Computed values

[r2SCAN] AlGaRh₄Ni₂ (P4/mmm): resistivity times mean free path along worst axis = 12.6 ×10⁻¹⁶ Ω m², spin polarisation of current = 59 %
[r2SCAN] Ba2Zn3Al (Fmmm): resistivity times mean free path along worst axis = 31.0 ×10⁻¹⁶ Ω m²
[r2SCAN] Ag₁₀Pd₂Sr (Fmmm): resistivity times mean free path along worst axis = 16.1 ×10⁻¹⁶ Ω m²
[r2SCAN] Ga₃In₂Ba₃ (P6₃/mmc): resistivity times mean free path along worst axis = 57.0 ×10⁻¹⁶ Ω m²
[r2SCAN] Al₄PtFe₃ (Pmmm): resistivity times mean free path along worst axis = 81.4 ×10⁻¹⁶ Ω m²
[r2SCAN+U] EuCrO3 (Pnma): resistivity times mean free path along worst axis = 186 ×10⁻¹⁶ Ω m², spin polarisation of current = 90 %
[r2SCAN] Y₁₀Si₆B (P3̄1m): resistivity times mean free path along worst axis = 74.2 ×10⁻¹⁶ Ω m², spin polarisation of current = 36 %
[r2SCAN] Pd₈SiTe₂ (C2/m): resistivity times mean free path along worst axis = 30.4 ×10⁻¹⁶ Ω m²